Computed values

[r2SCAN] amorphous tin zinc tungsten oxide (Sn0.48Zn0.34W0.18O1.84) (remark: a learned potential made the glass): static dielectric constant ε0 = 13.696
[r²SCAN+rVV10] C9H15NO3 [P2_1, no. 4]: electron effective mass along b = 14 m_e, electron effective mass at 3° from c* = 21 m_e, electron effective mass along a direction 3° from [100] = 30 m_e
[r²SCAN with HSE06 band edges] ScSi on Cd2SeTe(001) (remark: this method failed a lab check: a barrier's change between two contacts on one III–V crystal; this method failed a lab check: a barrier's change between two nitrides or other such compounds on Si or Ge): n-SBH = -0.20 eV, p-SBH = 1.30 eV
[r²SCAN+rVV10] HgZnBr4 [I41/a]: E(VB) − E(VB−1) = 0.00 eV
[HSE06] ZrAgRbS3 [P2_1/m, no. 11]: computed VBM–CBM gap = 1.62 eV
[r²SCAN with HSE06 band edges] GeSi3O8 [P3221], Ge on Si's site, site 6c at 0.23 0.5 0.68, in the growth that favours it most (remark: further charges may be stable): energy of defect formation with the Fermi level at the gap centre = 0.40 eV
[r2SCAN] Sc2Mg3Ga3 [Pm]: computed VBM–CBM gap = 0.00 eV
[r2SCAN] PtPd2B [Imm2, no. 44]: plasma frequency ωp = 5.55 eV, root-mean-square Fermi velocity = 6.55 ×10⁵ m/s, ρ0λ product = 11.2 ×10⁻¹⁶ Ω m², lowest Drude plasma frequency = 5.01 eV, highest plasma frequency ωp in any direction = 6.18 eV, ρλ along the most favorable axis = 9.60 ×10⁻¹⁶ Ω m²
[r2SCAN] MnCo5Se8 [F-43m, no. 216]: EFG Vzz (Mn) = 0.00 ×10²¹ V/m²
[HSE06] Zr3Cs4Se14 [C2/c, no. 15]: computed VBM–CBM gap = 2.29 eV
[r2SCAN] MnPd5S [P4/mmm], (100) surface, ending in Pd3S over MnPd2: E_vac − EF = 4.84 eV
[r2SCAN] Ir2AuS4 [Fd-3m, no. 227]: computed VBM–CBM gap = 0.00 eV